Sn(SO3)2 (P21/c); r2SCAN; constant-volume heat capacity at 50 K 31.5 J/(mol K); constant-volume heat capacity at 100 K 71.1 J/(mol K); constant-volume heat capacity at 200 K 122.4 J/(mol K); constant-volume heat capacity at 298 K 153.9 J/(mol K); constant-volume heat capacity at 600 K 198.0 J/(mol K); constant-volume heat capacity at 1000 K 214.2 J/(mol K)